Calculated properties

Co1 Fe1 Pd4 [C2/m, monoclinic] | r2SCAN | bulk modulus 180 GPa
S1 Sb2 Sc3 [P-3m1, trigonal] | SCAN+rVV10 | DOS within ~0.2 eV of EF 0.332 states/eV per atom
Au1 Sc3 Zn2 [P-3m1, trigonal] | r2SCAN | reflectance (λ = 450 nm) 41 % | reflectance (λ = 550 nm) 44 % | reflectance (λ = 633 nm) 47 % | reflectance (λ = 650 nm) 48 %
Al1 Zr5 [Cmmm, orthorhombic] | r2SCAN | real part of the dielectric constant at a wavelength of 633 nm -5.2 | imaginary part of the dielectric function at 633 nm 23
Ir1 Sc1 Si1 [Pnma, orthorhombic] | r2SCAN | interband imaginary permittivity ε″ at 3 eV 13 | interband imaginary permittivity ε″ at 5 eV 10
C4H12Pb [Pnma, orthorhombic] | r2SCAN+D3(BJ) | mean atomic volume 10 Å³ per atom
Ag2 Sr3 [R-3, rhombohedral] | r2SCAN+rVV10 | magnetic moment per atom 0.0 Bohr magnetons per atom
Al8 B16 Bi7 Fe1 O48 [C2, monoclinic] | r2SCAN | formation energy per atom -2.4 eV per atom
Ag2 Al1 Pd1 Y4 [R-3m, rhombohedral] | r2SCAN | formation energy per atom -0.5 eV per atom
BiAsO4 [I41/a] | r2SCAN | energy separation between the two highest valence bands 0.24 eV
ordered ZnS0.25Se0.25Te0.5 [Cm, monoclinic], uniaxial [010] strain of +3%, laterally clamped | PBEsol | strain energy per atom 6.389 meV per atom | uniaxial normal stress (compression negative) 2.737 GPa
LaAgAu4Ga2 [R-3m] | r2SCAN | bulk modulus 96 GPa
RaSr2MgSi2O8 [P-3m1] | r2SCAN | mean Ra Bader volume 25.5 Å³ | mean Sr Bader volume 16.1 Å³ | mean Mg Bader volume 4.5 Å³ | mean Si Bader volume 2.8 Å³ | mean O Bader volume 14.9 Å³
melt-quenched amorphous GeTeSe (atomic ratio Ge:Te:Se = 17:28:55) | r2SCAN+rVV10 (remark: a learned potential made the glass; this method failed its lab check; its conductivities tend to be low) | Allen-Feldman thermal conductivity at 600 K 0.124 W m-1 K-1
Ca1 Ir9 Y2 [R-3m, rhombohedral] | r2SCAN | reflectance (λ = 450 nm) 59 % | reflectance (λ = 550 nm) 63 % | reflectance (λ = 633 nm) 67 % | reflectance (λ = 650 nm) 67 %
K2 Mo1 O6 U1 [I4/mmm, tetragonal] | r2SCAN+U | effective mass of holes in the a–b plane 4.8 m_0 | m*h,∥c 3.3 m_0
Bi1 Sc2 Se3 Y2 [Cmmm, orthorhombic] | BEEF-vdW | formation energy per atom -1.4 eV per atom
Mn5Si3-type Y5Si3 | vdW-DF3-opt2 | unit cell dimension a 8.408 Å | unit cell dimension c 6.320 Å; vs experiment: a = 8.4, c = 6.3 Å (D8_8)
Co6 Ge4 Sc1 Si2 [P6/mmm, hexagonal] | r2SCAN | DOS within ~0.4 eV of EF 0.521 states/eV per atom
trigonal Ta2C(0001)/orthorhombic Mo2C(010) | r2SCAN+rVV10 | work of separation 5.33 J m⁻² | minimum atom–atom distance between film and substrate 2.17 Å | Φ(Ta2C) − Φ(Mo2C) 0.65 eV
H2 O12 S3 Th1 [P-1, triclinic] | r2SCAN | minimum hydrogen–oxygen bond distance d_min 0.98 Å | minimum sulfur–oxygen bond distance d_min 1.45 Å | minimum thorium–oxygen bond distance d_min 2.35 Å
orthorhombic BaSiN2(010)/cubic La2Zr2O7(110) | r2SCAN+rVV10 | work of separation 0.74 J m⁻² | minimum atom–atom distance between film and substrate 2.51 Å | interface dipole -1.62 eV
Bi1 Sb2 Sr1 [P4/mmm, tetragonal] | r2SCAN+rVV10 | DOS at EF with SOC 0.49 per eV per atom
Ge1 Pt1 S4 [C2/m, monoclinic] | r2SCAN+rVV10 | C44 74.5 GPa | C55 19.0 GPa | C66 13.0 GPa | C15 -1.9 GPa | C25 -4.0 GPa | C35 -28.1 GPa